Simulation summary

With DFT (LDA), we obtain for Cs<sub>2</sub>TeI<sub>6</sub> (#225) a cell volume (36 atoms) of 1461 Å³ and a volume per atom of 40.59 Å³.